Simulation summary

[r2SCAN] Ca2MgPt2Sn3 in Cm: convex hull distance ΔE_hull = 12 meV/atom, cohesive energy Ec = 4.20 eV/atom, DOS at EF = 0.37 per eV per atom, band-structure Sommerfeld coefficient γ_band = 6.88 mJ/(mol K²), ρ = 7.85 g/cm^3, ΔHf (incl. SOC) = -0.809 eV/atom
[r2SCAN] LaIrZnGe2 in No. 119: convex hull distance ΔE_hull = 102 meV/atom, cohesive energy Ec = 4.71 eV/atom, DOS at EF = 0.47 per eV per atom, band-structure Sommerfeld coefficient γ_band = 5.60 mJ/(mol K²), ρ = 9.48 g/cm^3, ΔHf (incl. SOC) = -0.647 eV/atom
[r2SCAN] LaYRh2 in No. 123: convex hull distance ΔE_hull = 95 meV/atom, cohesive energy Ec = 5.48 eV/atom, DOS at EF = 0.53 per eV per atom, band-structure Sommerfeld coefficient γ_band = 5.00 mJ/(mol K²), ρ = 8.41 g/cm^3
[r2SCAN] LaNi4Au in No. 187: convex hull distance ΔE_hull = 77 meV/atom, cohesive energy Ec = 4.59 eV/atom, DOS at EF = 0.77 per eV per atom, band-structure Sommerfeld coefficient γ_band = 10.98 mJ/(mol K²), ρ = 10.16 g/cm^3, ΔHf (incl. SOC) = -0.275 eV/atom
[r2SCAN] Mn3Ni12Zn in No. 123: convex hull distance ΔE_hull = 6 meV/atom, cohesive energy Ec = 4.37 eV/atom, DOS at EF = 0.48 per eV per atom, band-structure Sommerfeld coefficient γ_band = 18.1 mJ/(mol K²), ρ = 8.73 g/cm^3
[r2SCAN+rVV10] Gd6NiTe2 in No. 189: convex hull distance ΔE_hull = 0.0 meV/atom, cohesive energy Ec = 4.77 eV/atom, DOS at EF = 0.65 per eV per atom, band-structure Sommerfeld coefficient γ_band = 13.86 mJ/(mol K²), ρ = 8.60 g/cm^3, ΔHf (incl. SOC) = -0.811 eV/atom
[r2SCAN] HfCuSi in No. 139: convex hull distance ΔE_hull = 0.0 meV/atom, cohesive energy Ec = 5.62 eV/atom, DOS at EF = 0.28 per eV per atom, band-structure Sommerfeld coefficient γ_band = 1.98 mJ/(mol K²), ρ = 9.89 g/cm^3, ΔHf (incl. SOC) = -0.640 eV/atom
[r2SCAN] MgHf2Nb in No. 123: convex hull distance ΔE_hull = 97 meV/atom, cohesive energy Ec = 5.12 eV/atom, DOS at EF = 1.08 per eV per atom, band-structure Sommerfeld coefficient γ_band = 10.20 mJ/(mol K²), ρ = 9.34 g/cm^3, ΔHf (incl. SOC) = 0.089 eV/atom